Calculated properties

Q: What does r2SCAN+rVV10 with HSE06 band edges give for N on As's site in Ba2SrAs4 in Fdd2 (site 16b at 0.09 0.33 1.0, in the growth that favours it most)?
A: The defect formation energy E^f for a mid-gap Fermi level is 2.36 eV.

Task: estimate the r2SCAN with HSE06 band edges result for the point defect Li$_\text{Zn}$ in copper zinc silicon selenide in Pmn2$_1$ (in the growth environment that most promotes this defect).
Answer: defect formation energy E^f for a mid-gap Fermi level -0.17 eV

Q: What does r2SCAN with HSE06 band edges give for V on Be's site in Be2Si2AsP3 in C2 (in the growth that favours it most) (remark: further charges may be stable)?
A: The defect formation energy E^f for a mid-gap Fermi level is 1.69 eV.

Task: estimate the r2SCAN with HSE06 band edges result for the point defect S$_\text{Se}$ in TlPt$_2$Se$_3$ in P-3m1 (in the growth environment that most promotes this defect).
Answer: defect formation energy E^f for a mid-gap Fermi level 0.08 eV

Task: estimate the r2SCAN with HSE06 band edges result for the point defect K$_\text{Li}$ in K$_2$LiAlH$_6$ in R-3m (assuming phase equilibrium with the bulk decomposition products).
Answer: defect formation energy E^f for a mid-gap Fermi level 1.36 eV

Q: What does r2SCAN with HSE06 band edges give for Ca on Sr's site in SrCaZnP2 in Cmc21 (in the growth that favours it most)?
A: The defect formation energy E^f for a mid-gap Fermi level is 0.08 eV.

Task: estimate the r2SCAN with HSE06 band edges result for a lanthanum-for-strontium substitution (La(Sr)) in cubic strontium cobalt tantalum oxide Sr2CoTaO6 in Fm-3m (under the most favorable growth conditions for the defect) (remark: further charges may be stable).
Answer: defect formation energy E^f for a mid-gap Fermi level -0.63 eV

Q: What does r2SCAN with HSE06 band edges give for the point defect v$_\text{O}$ in silicon oxide phosphate in R-3 (18f position, fractional coordinates 0.06, 0.21, 0.96, synthesis conditions most favouring the defect) (remark: further charges may be stable)?
A: The defect formation energy E^f for a mid-gap Fermi level is 1.67 eV.

Q: What does r2SCAN with HSE06 band edges give for interstitial Li in Cd2P6O17 in P21/c (in the growth that favours it most) (remark: further charges may be stable; By its imaginary polar vibration the perfect crystal would distort at 0 K, and these numbers are for the undistorted form)?
A: The defect formation energy E^f for a mid-gap Fermi level is 0.53 eV.

Q: What does r2SCAN with HSE06 band edges give for the point defect La$_\text{Ca}$ in Ca$_2$Al$_2$Sn$_2$O$_9$ in Pbcn (in the growth environment that most promotes this defect) (remark: further charges may be stable)?
A: The defect formation energy E^f for a mid-gap Fermi level is -0.59 eV.

Q: What does r2SCAN with HSE06 band edges give for S on O's site in CrVO4-type InPO4 in Cmcm (site 8g at 0.24 0.47 0.25, in the growth that favours it most)?
A: The defect formation energy E^f for a mid-gap Fermi level is 1.28 eV.

Task: estimate the r2SCAN+rVV10 with HSE06 band edges result for the point defect Mg$_\text{i}$ in LaMg$_3$Bi$_3$ in R-3 (in the growth environment that most promotes this defect) (remark: further charges may be stable).
Answer: defect formation energy E^f for a mid-gap Fermi level 0.12 eV

Q: What does r2SCAN with HSE06 band edges give for the point defect F$_\text{O}$ in strontium stannate in Cmcm (Wyckoff position 4c at (0, 0.93, 0.25), growth conditions giving the defect its lowest formation energy) (remark: further charges may be stable)?
A: The defect formation energy E^f for a mid-gap Fermi level is -0.19 eV.

Q: What does r2SCAN+rVV10 with HSE06 band edges give for the point defect v$_\text{F}$ in SrSb$_2$F$_{12}$ in P-1 (Wyckoff position 2i (0.44, 0.79, 0.09), at the chemical potential limit that most favours the defect) (remark: further charges may be stable)?
A: The defect formation energy E^f for a mid-gap Fermi level is 0.69 eV.

Q: What does r2SCAN+rVV10 with HSE06 band edges give for the point defect v$_\text{Te}$ in AgZn$_2$InTe$_4$ in I-42m (in the growth environment that most promotes this defect)?
A: The defect formation energy E^f for a mid-gap Fermi level is 1.97 eV.

Q: What does r2SCAN+rVV10 with HSE06 band edges give for the point defect Mg$_\text{Sb}$ in Sb$_2$S$_6$O$_{21}$ in P-1 (Wyckoff position 2i (0.24, 0.08, 0.74), at the chemical potential limit that most favours the defect) (remark: further charges may be stable)?
A: The defect formation energy E^f for a mid-gap Fermi level is 0.27 eV.

Q: What does r2SCAN with HSE06 band edges give for the point defect Ta$_\text{i}$ in monoclinic hafnium oxide in P2$_1$/c (in the growth environment that most promotes this defect)?
A: The defect formation energy E^f for a mid-gap Fermi level is 3.31 eV.

Task: estimate the r2SCAN with HSE06 band edges result for the point defect v$_\text{Ba}$ in Ba$_2$Sc$_2$(B$_2$O$_5$)(BO$_3$)$_2$ in C2/c (in the growth environment that most promotes this defect) (remark: further charges may be stable).
Answer: defect formation energy E^f for a mid-gap Fermi level 1.06 eV

Q: What does r2SCAN with HSE06 band edges give for the point defect La$_\text{Sr}$ in tristrontium tungstate in R-3 (in the growth environment that most promotes this defect) (remark: further charges may be stable)?
A: The defect formation energy E^f for a mid-gap Fermi level is -0.92 eV.

Q: What does r2SCAN+rVV10 with HSE06 band edges give for the point defect H$_\text{i}$ in CsLiHgTe$_2$ in I-4m2 (in the growth environment that most promotes this defect)?
A: The defect formation energy E^f for a mid-gap Fermi level is 1.55 eV.

Task: estimate the r2SCAN with HSE06 band edges result for the point defect N$_\text{O}$ in KNd(SO$_4$)$_2$·H$_2$O in P2$_1$/c (Wyckoff position 4e (0.3, 0.54, 0.53), at the chemical potential limit most favorable to the defect).
Answer: defect formation energy E^f for a mid-gap Fermi level 3.13 eV

Task: estimate the r2SCAN+rVV10 with HSE06 band edges result for F on Te's site in CuGa2AsTe2 in I-4m2 (in the growth that favours it most).
Answer: defect formation energy E^f for a mid-gap Fermi level 2.25 eV

Task: estimate the r2SCAN with HSE06 band edges result for the point defect Ag$_\text{i}$ in 2H delafossite silver cobalt oxide (in the growth environment that most promotes this defect).
Answer: defect formation energy E^f for a mid-gap Fermi level 4.93 eV

Q: What does r2SCAN with HSE06 band edges give for Al on Be's site in zinc-blende BeS in F-43m (in the growth that favours it most)?
A: The defect formation energy E^f for a mid-gap Fermi level is -0.01 eV.

Q: What does r2SCAN with HSE06 band edges give for the point defect O$_\text{i}$ in O3-NaRhO$_2$ in R-3m (in the growth environment that most promotes this defect) (remark: further charges may be stable)?
A: The defect formation energy E^f for a mid-gap Fermi level is 2.69 eV.

Task: estimate the r2SCAN with HSE06 band edges result for the point defect v$_\text{Se}$ in LiGeSe$_2$ in P-1 (Wyckoff position 2i (0.24, 0.02, 0.75), at the chemical potential limit that most favours the defect) (remark: further charges may be stable).
Answer: defect formation energy E^f for a mid-gap Fermi level 0.42 eV

Task: estimate the r2SCAN with HSE06 band edges result for W vacancy in YWN3 in P21/m (in equilibrium with the phases into which the crystal would decompose).
Answer: defect formation energy E^f for a mid-gap Fermi level 5.33 eV

Task: estimate the r2SCAN+rVV10 with HSE06 band edges result for As on Se's site in 3R-WSe2 in R3m (site 3a at 0 0 0.25, in the growth that favours it most).
Answer: defect formation energy E^f for a mid-gap Fermi level 0.20 eV

Task: estimate the r2SCAN with HSE06 band edges result for the point defect Nd$_\text{Mg}$ in magnesium imide in P6/m (Wyckoff 6j, x = 0.07, y = 0.43, z = 0, at equilibrium with the decomposition phases).
Answer: defect formation energy E^f for a mid-gap Fermi level 0.28 eV

Task: estimate the r2SCAN with HSE06 band edges result for S on N's site in ZnAlON in Pmc21 (in equilibrium with the phases into which the crystal would decompose).
Answer: defect formation energy E^f for a mid-gap Fermi level 2.14 eV

Task: estimate the r2SCAN+rVV10 with HSE06 band edges result for the point defect Fe$_\text{Sn}$ in berndtite (tin disulfide) in P-3m1 (in the growth environment that most promotes this defect) (remark: further charges may be stable).
Answer: defect formation energy E^f for a mid-gap Fermi level 1.22 eV

Q: What does r2SCAN+rVV10 with HSE06 band edges give for Sb vacancy in InAlSb2 in R3m (site 3a at 0 0 0.62, in the growth that favours it most) (remark: further charges may be stable)?
A: The defect formation energy E^f for a mid-gap Fermi level is 1.62 eV.